DFT results

crystal  space group  system  functional  mean lattice thermal conductivity at 300 K by the Boltzmann equation in HSE06 [W/(m K)]  lattice thermal conductivity in its worst direction at 300 K by the Boltzmann equation in HSE06 [W/(m K)]  ratio of the best direction's lattice thermal conductivity to the worst's at 300 K by the Boltzmann equation in HSE06  mean width of the phonons, as a share of their frequency, at 300 K by the Boltzmann equation in HSE06 [%]  share of the lattice thermal conductivity that is tunnelling between modes at 300 K by the Boltzmann equation in HSE06 [%]
Pt2SiS6  #162  temperature: 300  Boltzmann equation in the hybrid HSE06+D3  48.25  5.97  11.62  0.27  0.19
ZnGaGeN3  #20  temperature: 300  Boltzmann equation in the hybrid HSE06  73.93  70.10  1.13  0.44  0.45